First-principles data

diamond cubic Si [Fd-3m], Se on Si's site next to a vacancy of Si / HSE06 hybrid DFT (remark: at or just beyond a band edge in HSE06) / transition level above valence band (+2/+1): -0.01 eV / transition level below conduction band (+2/+1): 1.15 eV
monoclinic Bi₂F₂O₉Rb₂Se₃ [Cm, No. 8], CB electrons / r2SCAN + spin-orbit coupling / Seebeck coefficient at 600 K (doping 1e+18 per cm³): -629 μV/K / Seebeck coefficient at 600 K (doping 1e+19 per cm³): -432 μV/K / Seebeck coefficient at 600 K (doping 1e+20 per cm³): -246 μV/K / Seebeck coefficient at 600 K (doping 1e+21 per cm³): -100 μV/K
orthorhombic MoNi₆Sc [Pmm2, No. 25] / r2SCAN meta-GGA / states at the Fermi level per eV per atom of its element (Sc 3d): 0.27 / states at the Fermi level per eV per atom of its element (Mo 4d): 1.26 / states at the Fermi level per eV per atom of its element (Ni 3d): 0.60
rhombohedral Ni₈O₇ [R3̄m, No. 166] / r2SCAN meta-GGA / density: 6.93 g/cm³ / cohesive energy: 4.81 eV/atom
tetragonal BaO₄SrTi [I4mm, No. 107] / r2SCAN meta-GGA / nearest neighbours (Ti–O): 1.96 Å / nearest neighbours (Ba–O): 2.60 Å / nearest neighbours (Sr–O): 2.65 Å
ZrMnGe [I4/mmm], +1.5% uniaxial strain along [001] / SevenNet-l3i5 (machine-learned potential) / energy relative to the unstrained cell: 1.283 meV/atom / uniaxial stress, positive in tension: 1.648 GPa
Ba3Sr6La6Al6Re4O35 [Immm], (101) surface / r2SCAN meta-GGA / surface ionization energy: 4.3 eV
orthorhombic BIrPt [Fdd2, No. 43] / r2SCAN meta-GGA / states at the Fermi level per eV per atom of its element (Ir 5d): 0.54 / states at the Fermi level per eV per atom of its element (Pt 5d): 0.47 / states at the Fermi level per eV per atom of its element (B 2p): 0.081
rhombohedral NaSe₂Sm [R3̄m, No. 166], self-trapped electron polaron / r2SCAN+rVV10 (remark: no self-trapped carrier was found) / trapping energy: 0.00 eV
alpha-Ga₄GeO₈ [C2/m, No. 12], Ga interstitial, optimal growth conditions for forming the defect / r2SCAN with HSE06 band edges (remark: further charges may be stable) / formation energy with Fermi level at valence band top (charge +3): -5.93 eV / formation energy with Fermi level at valence band top (charge +2): -2.86 eV / formation energy with Fermi level at valence band top (charge +1): -0.11 eV
orthorhombic F₆ScY [Pmn2₁, No. 31] / r2SCAN meta-GGA / density: 4.51 g/cm³ / energy above competing phases: 23 meV/atom / cohesive energy: 6.03 eV/atom
trigonal Cl₆NpSnTl [P3̄1c, No. 163], 119Sn Mössbauer spectroscopy / r2SCAN meta-GGA / isomer shift against CaSnO3 or SnO2 (Sn): 4.38 mm/s / quadrupole splitting (Sn): -0.18 mm/s / field gradient Vzz (Sn): 2.11 ×10²¹ V/m² / field gradient's asymmetry (Sn): 0.00
trigonal Cl₆PbSbTl [P3̄1c, No. 163] / r2SCAN+rVV10 / formation energy: -1.2 eV per atom
Sc2InGa2N5 [I4mm] / r2SCAN+rVV10 / hole mass (harmonic mean over directions): 0.670 m_e
hexagonal Ge₇Pd₁₂Sr₂ [P6̄, No. 174] / r2SCAN meta-GGA / resistivity times mean free path along worst axis: 29.2 ×10⁻¹⁶ Ω m²
Fr4ZnAs2 [R-3m], on the lattice of Fr4ZnP2 / HSE06 hybrid DFT / lowest optical phonon at the zone centre (negative if imaginary): 22.67 cm⁻¹